Simulation summary

r2SCAN predicts that Ni2In in Cmcm has a longest Ni bond length in the first coordination shell of 2.871 Å.